First-principles data

Formula	Space group	Functional	Result
PrScS₃	Pnma, no. 62	r²SCAN	effective mass of holes in the b direction 0.34 m₀; hole effective mass along the c axis 1.3 m₀; m*h,a 1.5 m₀
GeSe	Cmcm, no. 63	r2SCAN+rVV10	hole effective mass along the c axis 0.081 m₀; m*h,a 0.092 m₀; effective mass of holes in the b direction 1.0 m₀